Calculated properties

Within DFT-r2SCAN, Mg3Au4Zn4 [Immm, orthorhombic] is found to have a volume per atom of 17.6 Å3/atom.
Sc12Pd6Bi [Im-3, cubic] was studied in DFT-r2SCAN, where its per-atom electron population of the occupied Bi(6p) states equals 4.1 and its mean energy of the filled bismuth 6p states measured from the Fermi level equals -3.55 eV.
SiO2(101) [I-42d] on cubic Si(111) was studied in r2SCAN+rVV10 with HSE06 band edges, where its valence band step from Si to SiO2 equals -4.17 eV and its conduction band step from Si to SiO2 equals 2.54 eV. In the lab, the interface of SiO2 with Si shows a valence band offset of 4.7 eV (Si's edge is the higher, thermal oxide film on silicon) and a conduction band offset of 3.1 eV (SiO2's edge is the higher, polysilicon gate to oxide barrier).
ordered In0.125Ga0.875N [Cm, monoclinic] was studied in r2SCAN+rVV10, where its crystallographic density D_x equals 6.30 g/cm3, its energy above the lowest-energy combination of other phases equals 29 meV/atom and its E_coh equals 4.50 eV atom⁻¹.
Pb2HgSnBr8 [P2/m, monoclinic] was studied in r2SCAN+rVV10, where its electric field gradient V_zz at Pb equals -4.89 ×10²¹ V/m², its Pb quadrupolar asymmetry parameter η_Q equals 0.89, its electric field gradient V_zz at Sn equals 2.64 ×10²¹ V/m² and its Sn quadrupolar asymmetry parameter η_Q equals 0.68.
Within r2SCAN + SOC, Y(OH)2I [P21/m, monoclinic] is found to have a valence-band spin splitting Δ_v of 0.00 meV, a valence-band linear Rashba/Dresselhaus spin-splitting coefficient of 0.00 eV Å, a conduction-band spin splitting of 0.00 meV and a coefficient α of the linear-in-k spin splitting in the conduction band of 0.00 eV Å.
Within r2SCAN+rVV10, Cs3LiPa3Se8 [R-3m, rhombohedral] is found to have an E_form of -1.59 eV atom⁻¹.
La2FeGeO6 [P-1, triclinic] was studied in r2SCAN+U, where its convex hull distance ΔE_hull equals 8 meV/atom and its crystallographic density D_x equals 6.89 g/cm3.
CsCoHfS3 [P21/m, monoclinic] was studied in DFT-r2SCAN, where its average QTAIM atomic volume of Cs equals 35.5 Å^3, its average QTAIM atomic volume of Co equals 12.6 Å^3, its average QTAIM atomic volume of Hf equals 12.3 Å^3 and its average QTAIM atomic volume of S equals 28.0 Å^3.
Within DFT-HSE06, a pair made of C at the Si position and S at the O position in α-quartz silica [P3221, trigonal] (remark: C_Si–S_O(-2) can rearrange into a lower defect; some electrons of C_Si–S_O(-2) may be the host's own; C_Si–S_O can rearrange into a lower defect; the host may rearrange around C_Si–S_O(-2); some electrons of C_Si(-2) may be the host's own; the host may rearrange around C_Si(-2)) is found to have an E_b (Fermi level at the conduction band minimum, > 0 is attractive) of 1.63 eV.
Within DFT-r2SCAN, Ag2AuF8 [C2/m, monoclinic] is found to have an electronic density of states at the Fermi level N(E_F) of 0.20 per eV per atom.
Within DFT-r2SCAN, YGe3 [Cmcm, orthorhombic] (at 2 GPa) is found to have a mean density of states in a window of roughly ±0.2 eV centred on E_F of 0.282 states/eV per atom.
Within DFT-r2SCAN, the (110) surface of CsCl-type LaZn [Pm-3m] (ending in LaZn over LaZn) is found to have an out-of-plane displacement of outer lanthanum atoms (positive away from the slab centre) of 0.04 Å and an out-of-plane displacement of outer zinc atoms (positive away from the slab centre) of -0.27 Å.
Within DFT-r2SCAN, Cs2TiGe3O9 [P63/m, hexagonal] is found to have a convex hull distance ΔE_hull of 0.0 meV/atom, an E_coh of 5.11 eV atom⁻¹ and a crystallographic density D_x of 4.77 g/cm3.
Within DFT-r2SCAN, SrAuAl4Ge2 [R-3m, rhombohedral] is found to have a modulus of elasticity in shear of 45.5 GPa, a Young's modulus of elasticity of 113 GPa, a Poisson's ratio of 0.25, a crystallographic density D_x of 5.26 g/cm3, a B of 73.8 GPa and an elastic anisotropy (universal index) of 0.45.
amorphous silicon yttrium lanthanum oxynitride (Si0.79Y0.16La0.05O1.624N0.18) was studied in a learned potential, where its dens. equals 3.013 g/cm3, its atomic number density equals 70.773 atoms/nm³ and its mean coordination of the cations equals 4.482.